Computed values

At the DFT-r2SCAN level, Li6Nb4Mn5H30 in C2/m shows a unit cell volume (90 atoms) of 603.9 Å³.

At the DFT-r2SCAN level, TcAu2Tl5 in P4/nmm shows a volume of the unit cell (Z = 10) of 2038 Å³ and a volume per atom of 25.47 Å³.

At the MACE-MPA-0 (machine-learned potential) level, HgK<sub>2</sub>SeTe in P2<sub>1</sub>/m shows a unit cell volume of 392.1 Å³, a number of atoms in the cell of 10 and a volume per atom of 39.21 Å³.

According to CHGNet 0.3.0 (machine-learned potential), orthorhombic TiLiPO<sub>5</sub> has a unit-cell volume (Z = 4) of 353.3 Å³.

At the r2SCAN0 level, CsPO<sub>3</sub> in Pnma shows a unit cell volume of 393.4 Å³ and a number of atoms in the cell of 20.

According to r2SCAN+rVV10, V(OH)2 in C2/m has a volume of the unit cell (Z = 2) of 80.30 Å³.

At the SevenNet-l3i5 (machine-learned potential) level, ordered CdTe0.25Se0.25S0.5 in Cm shows a conventional cell volume (16 atoms) of 471.6 Å³ and a volume per atom of 29.47 Å³.

According to r2SCAN+rVV10, Ba8O7 in Fm-3m has a cell volume V (60 atoms) of 1348 Å³.

At the DFT-PBEsol level, intermetallic Mn<sub>2</sub>CdGa in P4/mmm shows a unit cell volume of 58.06 Å³ and a number of atoms in the cell of 4.

According to DFT-HSE06, ZnCoSr<sub>2</sub>O<sub>2</sub>S<sub>2</sub> in P3m1 has a unit cell volume (Z = 1) of 153.8 Å³.

At the PET-OMAD-S (machine-learned potential) level, C40 CrSi<sub>2</sub> in P6<sub>2</sub>22 shows a volume of the conventional unit cell of 104.4 Å³ and a number of formula units Z of 3.

According to DFT (LDA), calcium aluminum selenide (Ca<sub>2</sub>Al<sub>2</sub>Se<sub>5</sub>) in P-3m1 has a unit cell volume (9 atoms) of 221.7 Å³.

According to vdW-DF3-opt2, indium iodide (InI) in Cmcm has a unit-cell volume of 291.8 Å³ and a number of atoms in the cell of 8.

According to DFT-r2SCAN, cubic antiperovskite SnCa<sub>3</sub>O has a cell volume V (5 atoms) of 112.5 Å³.

At the r2SCAN+rVV10 level, PbTlPS<sub>4</sub> in Pnma shows a volume of the conventional unit cell of 699.2 Å³ and a number of formula units Z of 4.

According to SevenNet-0 (machine-learned potential), Mg3SeTe2 in Imm2 has a conventional cell volume of 379.1 Å³ and a number of atoms in the cell of 12.

At the DFT-PBEsol level, hafnium niobium carbide (Hf<sub>5</sub>Nb<sub>3</sub>C<sub>8</sub>) in P4mm shows a volume of the conventional unit cell (16 atoms) of 188.3 Å³.

At the PET-OMat-S (machine-learned potential) level, SrCuAgGeS3Se in P1 shows a unit cell volume (8 atoms) of 184.3 Å³ and a volume per atom of 23.03 Å³.

According to DFT-PBE, Ba2BiSbO6 in Fm-3m has a unit cell volume (40 atoms) of 652.6 Å³.

At the MACE-MPA-0 (machine-learned potential) level, copper cobalt antimonide (Cu<sub>9</sub>Co<sub>2</sub>Sb) in P-3m1 (remark: not the ground state) shows a unit cell volume of 153.2 Å³ and a number of formula units Z of 1.

At the DFT-r2SCAN level, Zr9In4C6 in R-3m shows a volume of the conventional unit cell (hexagonal axes, 57 atoms) of 966.7 Å³ and a volume per atom of 16.96 Å³.

According to SevenNet-0 (machine-learned potential), In3Al2P4Sb in Imm2 has a unit cell volume of 515.8 Å³, a number of atoms in the cell of 20 and a volume per atom of 25.79 Å³.

At the DFT-PBEsol level, Zr5N4 in R-3m shows a unit cell volume (hexagonal axes) of 354.1 Å³ and a number of atoms in the cell of 27.

At the DFT-PBEsol level, In4NP2As in Cm shows a cell volume V of 370.9 Å³ and a number of atoms in the cell of 16.